Computed values

ordered V<sub>2</sub>Se<sub>0.75</sub>S<sub>0.25</sub> (I4mm) | MS-PBEl (remark: doubtful: it includes the strain energy of another functional's geometry) | energy of mixing from V2Se and V2S in the P4/nmm structure: -0.700 meV/atom